Simulation summary

beta-cobalt monoaluminide | r²SCAN | cell volume (2 atoms): 22.50 Å³
monoclinic Nb4SbAsN2 (Pc) | PET-OMat-S (machine-learned potential) | unit cell volume: 255.5 Å³ | number of formula units Z: 2
monoclinic TaRh (P21/m) | optB86b-vdW | volume of the unit cell (Z = 2): 63.22 Å³ | volume per atom: 15.80 Å³
tetragonal NaCd2AlS4 (I-4) | HSEsol | unit cell volume (16 atoms): 376.5 Å³
tetragonal CaLu2Au3 (P4/mmm) | rSCAN | volume of the unit cell: 133.9 Å³ | number of atoms in the cell: 6
tetragonal ordered Ga0.8Al0.2Sb (I-4m2) | AM05 | cell volume (20 atoms): 578.5 Å³
rhombohedral NaLi2NpBr6 (R3) | r2SCAN+rVV10 | unit cell volume (hexagonal axes): 831.9 Å³ | number of formula units Z: 3
tetragonal Lu2Pt2In (P4/mbm) | rMS-RPBEl | cell volume: 208.3 Å³ | number of atoms in the cell: 10
ZrPd (Cmcm) | PBEsol | conventional cell volume (Z = 4): 147.9 Å³
rhombohedral Ga2Al2B3N7 (R3m) | r²SCAN | unit-cell volume (hexagonal axes): 368.5 Å³ | number of atoms in the cell: 42
orthorhombic K2Fe3CuAs4 (Ima2) | r2SCAN+rVV10 | cell volume: 835.2 Å³ | number of atoms in the cell: 40 | volume per atom: 20.88 Å³
monoclinic PbCdSn2Se4 (C2/m) | PET-OMat-S (machine-learned potential) | cell volume: 439.4 Å³ | number of formula units Z: 2
monoclinic strontium chromate(VI) | HSE06+D3 | cell volume: 335.8 Å³ | number of atoms in the cell: 24
rhombohedral Al4BSb5 (R3m) | SCAN+rVV10 | unit-cell volume (hexagonal axes): 812.3 Å³ | number of atoms in the cell: 30
NbPtGa (F-43m) | r²SCAN | cell volume V (Z = 4): 218.8 Å³ | volume per atom: 18.24 Å³
MgAgZnSb (F-43m) | PBEsol | unit cell volume (Z = 4): 316.6 Å³